Simulation summary

PET-MAD, by thermodynamic integration predicts that antifluorite Mg2Ge has a melting temperature from a universal interatomic potential of 1484 K, a ΔH_fus (uMLIP) of 84.3 kJ/mol and a volume change on fusion calculated with a universal interatomic potential of 4.4 %. When Mg2Ge (Fm-3m) is measured, the melting point is 1115 °C, or 1388 K (cubic).

a learned potential, harmonic, on a structure that the potential relaxed and DFT didn't predicts that rhombohedral LiCa3AsO6 [R-3c] (element: Ca) has a first phononic band gap edge ratio from a machine-learned interatomic potential (upper/lower, 1 when there is no gap) of 1, a zero-point energy from a machine-learned potential of 68.5 meV per atom, a MLIP vibrational entropy S_vib at 298 K of 188 J/(mol K), a MLIP-predicted mean calcium phonon frequency of 239 cm⁻¹ and a one-dimensional root-mean-square displacement of calcium at 298 K (MLIP) of 0.071 Å.

a learned potential, quasi-harmonic to first order, at constant pressure, on a structure that the potential relaxed and DFT didn't gives ZrFe4As2 [P42/mnm] a heat capacity at constant pressure at 300 K by a learned potential of 165.2 J/(mol K).

PBEsol predicts that B1 YN has an average linear thermal expansion coefficient at 300 K of 8.241 ppm/K, a macroscopic Grüneisen parameter at 300 K of 1.754, an isobaric heat capacity at 300 K of 42.10 J/(mol K) and an entropy at 298.15 K of 42.08 J/(mol K). When YN (Fm-3m) is measured, the heat capacity is 39.3 J/(mol K) (298 K) and the standard entropy is 37.67 J/(mol K) (298 K).

PBEsol predicts that rock-salt RbI (at a pressure of 1 GPa) has an isobaric heat capacity at 300 K of 51.26 J/(mol K) and an entropy at 298.15 K of 112.52 J/(mol K). In the lab, RbI (Fm-3m) at ambient pressure shows a heat capacity of 53.2 J/(mol K) (298 K). In the lab, RbI (cubic, Fm-3m) at ambient pressure shows a standard entropy of 118 J/(mol K) (298 K).

r2SCAN, harmonic, at constant volume gives hexagonal ScNb2AlC2 [P63/mmc] a Cv (r2SCAN, harmonic, T = 298 K) of 116.4 J/(mol K).

PBEsol, harmonic predicts that rhombohedral CuF3 [R-3c] has a top-to-bottom frequency ratio of the lowest-lying gap in the PBEsol phonon spectrum (1 when there is no gap) of 1.04, a zero-point vibrational energy calculated with PBEsol of 53.0 meV per atom, a vibrational entropy at 298 K (PBEsol) of 90.4 J/(mol K) and a constant-volume heat capacity at 298 K (PBEsol, harmonic approximation) of 83.6 J/(mol K).

r2SCAN, harmonic, at constant volume gives rhombohedral BaPbF4 [R-3m] a Cv (r2SCAN, harmonic, T = 298 K) of 140.4 J/(mol K).